Calculated properties

Ti8BaS16 [P-3m1, #164] by r²SCAN+rVV10 → unscreened plasma energy of free electrons 2.05 eV, least unscreened plasma energy over polarisations 0.17 eV, lowest plasmon 0.65 eV, width of clear window above plasmon 0.11 eV, sunlight absorbed by an opaque piece 67 %, daylight through a 10 nm film 44 %
Ni3CaSr [P3m1, #156] by r²SCAN+rVV10 → unscreened plasma energy of free electrons 3.38 eV, least unscreened plasma energy over polarisations 2.69 eV, lowest plasmon 7.84 eV, plasmonic quality −ε1/ε2 at 633 nm 0.63, sunlight absorbed by an opaque piece 41 %, daylight through a 10 nm film 46 %
Pt3Zr5 [P63/mcm, #193] by r²SCAN → unscreened plasma energy of free electrons 2.64 eV, least unscreened plasma energy over polarisations 1.78 eV, sunlight absorbed by an opaque piece 44 %, daylight through a 10 nm film 21 %, mean interband ε2 from 800 to 2500 nm 35
Pt5Ga2Al [Pbam] by r²SCAN → unscreened plasma energy of free electrons 3.81 eV, least unscreened plasma energy over polarisations 3.34 eV, lowest plasmon 18.23 eV, plasmonic quality −ε1/ε2 at 633 nm 0.24, sunlight absorbed by an opaque piece 40 %, daylight through a 10 nm film 22 %
Pd6FeZr [P4/mmm, #123] by r²SCAN → unscreened plasma energy of free electrons 3.62 eV, least unscreened plasma energy over polarisations 2.84 eV, lowest plasmon 9.06 eV, sunlight absorbed by an opaque piece 41 %, daylight through a 10 nm film 11 %, width of hyperbolic range 0.00 eV
La5Ir2AuIn2 [P4/mbm] by r²SCAN → unscreened plasma energy of free electrons 2.54 eV, least unscreened plasma energy over polarisations 1.93 eV, lowest plasmon 11.78 eV, plasmonic quality −ε1/ε2 at 633 nm 0.16, sunlight absorbed by an opaque piece 42 %, daylight through a 10 nm film 29 %
Ca2Ga3Al4Ge [P-4m2] by r²SCAN → unscreened plasma energy of free electrons 5.13 eV, least unscreened plasma energy over polarisations 1.84 eV, lowest plasmon 13.67 eV, sunlight absorbed by an opaque piece 39 %, daylight through a 10 nm film 14 %, width of hyperbolic range 0.39 eV
Au6MgSc5 [Immm, #71] by r²SCAN → unscreened plasma energy of free electrons 4.69 eV, least unscreened plasma energy over polarisations 4.03 eV, lowest plasmon 11.92 eV, plasmonic quality −ε1/ε2 at 633 nm 0.61, sunlight absorbed by an opaque piece 38 %, daylight through a 10 nm film 54 %
BiSn4Pd15 [P4/mmm, #123] by r²SCAN → unscreened plasma energy of free electrons 2.31 eV, least unscreened plasma energy over polarisations 1.91 eV, plasmonic quality −ε1/ε2 at 633 nm 0.28, sunlight absorbed by an opaque piece 35 %, daylight through a 10 nm film 15 %, width of hyperbolic range 0.00 eV
ZrCaAs2 [R-3m, #166] by r²SCAN → unscreened plasma energy of free electrons 2.13 eV, least unscreened plasma energy over polarisations 1.83 eV, lowest plasmon 16.63 eV, sunlight absorbed by an opaque piece 58 %, daylight through a 10 nm film 46 %, width of hyperbolic range 0.00 eV
Nb6MoSn [Pm-3] by r²SCAN → unscreened plasma energy of free electrons 3.17 eV, lowest plasmon 20.29 eV, plasmonic quality −ε1/ε2 at 633 nm 0.24, sunlight absorbed by an opaque piece 33 %, daylight through a 10 nm film 15 %, mean interband ε2 from 800 to 2500 nm 73
NdRu3B2 [P6/mmm] by r²SCAN → unscreened plasma energy of free electrons 4.55 eV, least unscreened plasma energy over polarisations 4.09 eV, lowest plasmon 15.24 eV, plasmonic quality −ε1/ε2 at 633 nm 0.08, sunlight absorbed by an opaque piece 39 %, daylight through a 10 nm film 33 %
Mg2TiRh3 [P4/mmm] by r²SCAN → unscreened plasma energy of free electrons 4.41 eV, lowest plasmon 8.51 eV, plasmonic quality −ε1/ε2 at 633 nm 0.11, sunlight absorbed by an opaque piece 41 %, daylight through a 10 nm film 28 %, width of hyperbolic range 0.00 eV
ZnIrTi [Cmcm, #63] by r²SCAN → unscreened plasma energy of free electrons 4.83 eV, least unscreened plasma energy over polarisations 3.14 eV, lowest plasmon 14.16 eV, sunlight absorbed by an opaque piece 47 %, daylight through a 10 nm film 24 %, width of hyperbolic range 0.00 eV
NiFeY [Imma, #74] by r²SCAN → unscreened plasma energy of free electrons 3.59 eV, least unscreened plasma energy over polarisations 3.46 eV, lowest plasmon 13.75 eV, plasmonic quality −ε1/ε2 at 633 nm 0.20, sunlight absorbed by an opaque piece 40 %, daylight through a 10 nm film 23 %
Pd3Mg4 [R-3, #148] by r²SCAN → unscreened plasma energy of free electrons 6.10 eV, least unscreened plasma energy over polarisations 6.03 eV, lowest plasmon 12.06 eV, plasmonic quality −ε1/ε2 at 633 nm 2.3, sunlight absorbed by an opaque piece 21 %, daylight through a 10 nm film 51 %
VTa5Sb2 [P-4m2, #115] by r²SCAN → unscreened plasma energy of free electrons 2.37 eV, lowest plasmon 20.64 eV, sunlight absorbed by an opaque piece 42 %, daylight through a 10 nm film 16 %, width of hyperbolic range 0.00 eV, mean interband ε2 from 800 to 2500 nm 43
AgRhSc2 [Fm-3m, #225] by r²SCAN → unscreened plasma energy of free electrons 5.43 eV, lowest plasmon 12.11 eV, plasmonic quality −ε1/ε2 at 633 nm 0.23, sunlight absorbed by an opaque piece 41 %, daylight through a 10 nm film 47 %, mean interband ε2 from 800 to 2500 nm 24
Y5Te5Se2 [C2/m, #12] by r²SCAN+rVV10 → unscreened plasma energy of free electrons 1.87 eV, least unscreened plasma energy over polarisations 0.96 eV, lowest plasmon 16.01 eV, sunlight absorbed by an opaque piece 73 %, daylight through a 10 nm film 71 %, width of hyperbolic range 0.40 eV
Zn5Ni2Y [Immm, #71] by r²SCAN → unscreened plasma energy of free electrons 5.42 eV, least unscreened plasma energy over polarisations 4.84 eV, lowest plasmon 13.25 eV, plasmonic quality −ε1/ε2 at 633 nm 0.82, sunlight absorbed by an opaque piece 29 %, daylight through a 10 nm film 31 %
La2CuAu [Amm2] by r²SCAN → unscreened plasma energy of free electrons 3.63 eV, least unscreened plasma energy over polarisations 3.57 eV, lowest plasmon 11.62 eV, plasmonic quality −ε1/ε2 at 633 nm 0.78, sunlight absorbed by an opaque piece 37 %, daylight through a 10 nm film 42 %
Cu2LaSb2 [Cmcm, #63] by r²SCAN → unscreened plasma energy of free electrons 4.06 eV, least unscreened plasma energy over polarisations 1.35 eV, lowest plasmon 14.21 eV, sunlight absorbed by an opaque piece 46 %, daylight through a 10 nm film 28 %, width of hyperbolic range 0.28 eV
Ca4Ni3C3N2 [C2/m, #12] by r²SCAN → unscreened plasma energy of free electrons 1.71 eV, least unscreened plasma energy over polarisations 1.02 eV, lowest plasmon 14.07 eV, sunlight absorbed by an opaque piece 58 %, daylight through a 10 nm film 52 %, width of hyperbolic range 0.40 eV
Au2Pd7Ta3 [I4/mmm, #139] by r²SCAN → unscreened plasma energy of free electrons 3.97 eV, least unscreened plasma energy over polarisations 2.55 eV, lowest plasmon 21.20 eV, sunlight absorbed by an opaque piece 47 %, daylight through a 10 nm film 16 %, width of hyperbolic range 0.00 eV
Sr2Ge2Sb [P4/mbm, #127] by r²SCAN+rVV10 → unscreened plasma energy of free electrons 3.53 eV, least unscreened plasma energy over polarisations 3.39 eV, lowest plasmon 13.40 eV, plasmonic quality −ε1/ε2 at 633 nm 0.19, sunlight absorbed by an opaque piece 46 %, daylight through a 10 nm film 24 %
PtSc2S [Cmcm, #63] by r²SCAN → unscreened plasma energy of free electrons 3.88 eV, least unscreened plasma energy over polarisations 1.78 eV, lowest plasmon 15.68 eV, sunlight absorbed by an opaque piece 51 %, daylight through a 10 nm film 41 %, width of hyperbolic range 0.00 eV
CrMn2AlC [P4/mmm] by r²SCAN → unscreened plasma energy of free electrons 2.72 eV, lowest plasmon 16.77 eV, sunlight absorbed by an opaque piece 51 %, daylight through a 10 nm film 30 %, mean interband ε2 from 800 to 2500 nm 24
La4SrTe5 [C2/m, #12] by r²SCAN+rVV10 → unscreened plasma energy of free electrons 3.25 eV, least unscreened plasma energy over polarisations 2.46 eV, lowest plasmon 10.27 eV, sunlight absorbed by an opaque piece 58 %, daylight through a 10 nm film 75 %, width of hyperbolic range 0.00 eV
Y2Ir4GaSi3 [P-4m2] by r²SCAN → unscreened plasma energy of free electrons 3.97 eV, least unscreened plasma energy over polarisations 2.88 eV, lowest plasmon 19.34 eV, plasmonic quality −ε1/ε2 at 633 nm 0.06, sunlight absorbed by an opaque piece 45 %, daylight through a 10 nm film 27 %
CuSrGe [I41md, #109] by r²SCAN → unscreened plasma energy of free electrons 3.81 eV, least unscreened plasma energy over polarisations 3.70 eV, lowest plasmon 12.55 eV, plasmonic quality −ε1/ε2 at 633 nm 0.58, sunlight absorbed by an opaque piece 47 %, daylight through a 10 nm film 44 %
GaRh2 [Pnma, #62] by r²SCAN → unscreened plasma energy of free electrons 3.35 eV, least unscreened plasma energy over polarisations 2.51 eV, lowest plasmon 19.89 eV, plasmonic quality −ε1/ε2 at 633 nm 0.30, sunlight absorbed by an opaque piece 34 %, daylight through a 10 nm film 16 %
In2RuCe [Cmcm, #63] by r²SCAN → unscreened plasma energy of free electrons 2.29 eV, least unscreened plasma energy over polarisations 1.72 eV, lowest plasmon 12.28 eV, sunlight absorbed by an opaque piece 48 %, daylight through a 10 nm film 23 %, width of hyperbolic range 0.00 eV